DFT results

| Formula | Case | Theory | all-valley density-of-states mass m_DOS at 300 K [m_e] | Effective density of states (300 K) [×10¹⁹ per cm³] | Calculated Seebeck coefficient S at 300 K and 1 × 10¹⁸ cm⁻³ [μV K⁻¹] | Modelled peak thermoelectric power factor at 300 K [μW/(cm K²)] | High-frequency relative permittivity | Total dielectric constant (electronic + ionic) |
|---|---|---|---|---|---|---|---|---|
| zircon (ZrSiO4) | conduction electrons | PBEsol on HSE06 bands | 10 | 81 | -710 | 11 | 3.70 | 12.5 |